trigonal CaScSi<sub>3</sub>Y<sub>3</sub> in #162 by r2SCAN meta-GGA -> magnetic moment 0.00 μB/formula unit
Pt5Si2 in I4/mmm by r2SCAN meta-GGA -> total spin moment per formula unit 0.00 μB
cubic InLi<sub>2</sub>Mg in #225 by r2SCAN meta-GGA -> total magnetic moment 0.00 μB per formula unit
rhombohedral Cu<sub>3</sub>Pt<sub>3</sub>S<sub>8</sub> in #166 by r2SCAN meta-GGA -> total spin moment per formula unit 0.00 μB
orthorhombic CdSe<sub>4</sub>Zn<sub>3</sub> in #31 by HSE06 hybrid DFT -> total magnetic moment per formula unit 0.00 μB
orthorhombic HgSe in #62 by r2SCAN meta-GGA -> net moment 0.00 μB/formula unit
orthorhombic MnNi<sub>2</sub>P<sub>2</sub>Sc in #26 by r2SCAN meta-GGA (remark: another spin order may be lower) -> net moment per formula unit 3.96 μB
Cu2AlGe2Si2BAs8 in P-4, no. 81 by HSE06 hybrid DFT -> magnetic moment 0.00 μB per formula unit
monoclinic PRhSb in #14 by r2SCAN meta-GGA -> magnetic moment 0.00 μB/formula unit
Rh2Ir7C in P-6m2 by r2SCAN meta-GGA -> total spin moment 0.00 μB/formula unit
rhombohedral C<sub>2</sub>ScW in #166 by r2SCAN meta-GGA -> total spin moment 0.00 μB/formula unit
cubic AlNpTc<sub>2</sub> in #225 by r2SCAN meta-GGA -> net magnetic moment 2.70 μB per formula unit